formula; method; remark; result
MgGeP2(110)/AgGaS2(110); HSE06; not checked against measurements; "band offset VBM(MgGeP2) − VBM(AgGaS2) 0.43 eV; band offset CBM(MgGeP2) − CBM(AgGaS2) 0.23 eV"
MgGeP2(001)/CuBr(100); HSE06; not checked against measurements; "band offset VBM(MgGeP2) − VBM(CuBr) -0.92 eV; band offset CBM(MgGeP2) − CBM(CuBr) -1.02 eV"
SrHCl(001)/BaSnO3(100); r2SCAN+rVV10 with HSE06 band edges; -; "band offset VBM(SrHCl) − VBM(BaSnO3) -0.182 eV; band offset CBM(SrHCl) − CBM(BaSnO3) 2.27 eV"
SrY2O4(100)/Pd3P2S8(0001); r2SCAN+rVV10 with HSE06 band edges; -; "band offset VBM(SrY2O4) − VBM(Pd3P2S8) 1.21 eV; band offset CBM(SrY2O4) − CBM(Pd3P2S8) 3.99 eV"